[r2SCAN] Ni3AgAl4 (Im-3m): cell volume V (16 atoms) = 204.8 Å³
[optB88-vdW+U] tetragonal KSrTi₂O₆ (P4/mmm, tetragonal): cell volume V = 123.8 Å³, number of atoms in the cell = 10
[HSEsol] PdSb2 (Pnnm): cell volume V = 137.3 Å³, number of atoms in the cell = 6, volume per atom = 22.88 Å³
[r2SCAN] Ga3WN5 (P21): cell volume V (Z = 4) = 469.4 Å³, volume per atom = 13.04 Å³
[PBE] monoclinic Y₂Al₂GeSi (C2/m, monoclinic): cell volume V = 482.6 Å³, number of formula units Z = 4
[PET-OMat-S (machine-learned potential)] L10 NiFe (P4/mmm, tetragonal): cell volume V = 22.39 Å³, number of formula units Z = 1
[r2SCAN] B28C3 (P1): cell volume V = 223.5 Å³, number of formula units Z = 1
[r2SCAN] Cs3KH4O4 (P1): cell volume V = 211.5 Å³, number of atoms in the cell = 12
[MACE-MPA-0 (machine-learned potential)] orthorhombic RePC (Pmm2, orthorhombic): cell volume V = 70.82 Å³, number of formula units Z = 2, volume per atom = 11.80 Å³
[vdW-DF3-opt1] HfTi2 (P-6m2): cell volume V (Z = 1) = 54.17 Å³
[PBE] rhombohedral Cs₄CrS₄ (R3c, rhombohedral): cell volume V (hexagonal axes, 54 atoms) = 2289 Å³
[r2SCAN] monoclinic AuAgBr₅ (C2/m, monoclinic) (remark: doubtful: the cells may differ in a second way, such as a distortion that only some of them made, so their differences needn't come from the stated change): cell volume V (Z = 2) = 467.0 Å³
[r²SCAN+rVV10] triclinic AlSi₂O₅F (P1̄, triclinic): cell volume V = 204.5 Å³, number of atoms in the cell = 18
[r2SCAN] Ba4Y2Cu5PdO14 (Fmmm): cell volume V (Z = 4) = 1393 Å³, volume per atom = 13.39 Å³
[PBE+U] monoclinic KLuW₂O₈: cell volume V (Z = 4) = 641.8 Å³
[SevenNet-l3i5 (machine-learned potential)] trigonal Ca₂RuZn₆ (P3̄m1, trigonal): cell volume V (Z = 1) = 166.7 Å³
[r²SCAN+rVV10] PtBiSb (P213): cell volume V (12 atoms) = 288.5 Å³, volume per atom = 24.04 Å³
[r2SCAN] rhombohedral Ca₂RhCu₃ (R3̄m, rhombohedral): cell volume V (hexagonal axes, Z = 3) = 302.6 Å³, volume per atom = 16.81 Å³
[PBEsol] tetragonal BaAuIn₃ (I4mm, tetragonal): cell volume V (10 atoms) = 270.3 Å³
[r²SCAN+rVV10] Tl2ZnSiTe4 (I-42m): cell volume V = 483.7 Å³, number of formula units Z = 2
[r2SCAN] cubic Fe₃Ir (Fm3̄m, cubic): cell volume V (16 atoms) = 203.0 Å³
[AM05] rhombohedral CdInPSe (R3m, rhombohedral): cell volume V (hexagonal axes, Z = 3) = 323.7 Å³, volume per atom = 26.98 Å³
[HSE06] tetragonal MgCuZnCdSe₄ (I4̄, tetragonal): cell volume V = 394.9 Å³, number of atoms in the cell = 16
[PBEsol] TlSe-type InGaSe2 (I4/mcm): cell volume V = 397.1 Å³, number of atoms in the cell = 16
[PBE] trigonal Ta₂Si₄CGe₅ (P3m1, trigonal): cell volume V = 208.5 Å³, number of atoms in the cell = 12, volume per atom = 17.37 Å³
[r2SCAN] cubic CoP (Fm3̄m, cubic): cell volume V (Z = 4) = 97.39 Å³
[RPBE] cubic Zn (Fm3̄m, cubic) (remark: doubtful: the pseudopotential, basis or grid may have caused an error): cell volume V (4 atoms) = 60.82 Å³
[PET-OMat-S (machine-learned potential)] monoclinic Al₃S₄ (C2/m, monoclinic): cell volume V (Z = 2) = 249.3 Å³, volume per atom = 17.81 Å³
[PBEsol] tetragonal KTaN₂ (I4̄2d, tetragonal): cell volume V (Z = 4) = 289.9 Å³
[vdW-DF] rhombohedral CoNiTe₂ (R3̄m, rhombohedral): cell volume V (hexagonal axes) = 242.1 Å³, number of atoms in the cell = 12
[PBEsol] monoclinic In₄AlP₂Sb₃ (C2, monoclinic): cell volume V = 585.8 Å³, number of formula units Z = 2, volume per atom = 29.29 Å³
[PBE+U] LiCrIrO4 (P4322): cell volume V (28 atoms) = 300.4 Å³, volume per atom = 10.73 Å³